Computed values

## CoGaV3Se8 (R3m)
r²SCAN results
volume of the conventional unit cell (hexagonal axes, 39 atoms): 800.7 Å³

## Ba2ZrPbO6 (I4/m)
vdW-DF-cx results
volume of the conventional unit cell: 307.8 Å³
number of atoms in the cell: 20

## C24H22N2O4 (P-1)
PET-OMat-S+D3(BJ) (machine-learned potential) results
volume of the conventional unit cell: 464.4 Å³
number of atoms in the cell: 52
volume per atom: 8.930 Å³

## lead zirconate (Pnma)
r²SCAN results
volume of the conventional unit cell: 282.4 Å³
number of formula units Z: 4
volume per atom: 14.12 Å³

## titanium tritelluride (P4/mmm)
r²SCAN results
volume of the conventional unit cell (4 atoms): 115.5 Å³

## SnSi2 (C2/m)
PET-OMat-S (machine-learned potential) results
volume of the conventional unit cell: 298.7 Å³
number of formula units Z: 4

## CoNi (Pnma)
r²SCAN results
volume of the conventional unit cell: 84.87 Å³
number of atoms in the cell: 8
volume per atom: 10.61 Å³

## TiCoSi (P-62m)
SCAN+rVV10 results
volume of the conventional unit cell (Z = 3): 113.1 Å³